Simulation summary

crystal, symmetry, method, remark, result
orthorhombic Ge2Te2Se, "Cmc21, orthorhombic", r2SCAN+rVV10, has imaginary modes, most negative phonon frequency -34 1/cm; ω_max 213 1/cm
monoclinic Cs2NH5, "Cm, monoclinic", r²SCAN, -, formation energy per atom -0.29 eV per atom
orthorhombic AlGaCuTi, "Pmmm, orthorhombic", r²SCAN, -, ε1 at 633 nm 5.7; ε2 at 633 nm 17
Y3Se2S2, C2/m, r2SCAN+rVV10, -, spectral width of the indefinite-permittivity range 0.02 eV; average interband contribution to Im(ε) in the 800–2500 nm range 2.9
trigonal RhCuF6, "P-31c, trigonal", r²SCAN, -, effective mass of electrons in the (001) plane 6.3 m_e; electron effective mass along c 2.3 m_e
K2YF5, Pnma, r²SCAN, -, ω_max 465 1/cm; highest zone-centre LO frequency 465 1/cm; phonon band centre 218 1/cm; Debye temperature θD from the average phonon frequency 418 K; width of the largest phonon bandgap 0 1/cm; zero-point vibrational energy (ZPVE) 40.5 meV atom⁻¹
AgIn2Ga2, Ibam, r²SCAN, -, mean Bader atomic volume of silver 20.0 Å^3; mean Bader atomic volume of indium 24.2 Å^3; mean Bader atomic volume of gallium 21.1 Å^3
trigonal MgSr3Sb2O9, "P-3m1, trigonal", r²SCAN, -, mean Bader atomic volume of strontium 16.2 Å^3; mean Bader atomic volume of magnesium 4.4 Å^3; mean Bader atomic volume of antimony 8.5 Å^3; mean Bader atomic volume of oxygen 13.4 Å^3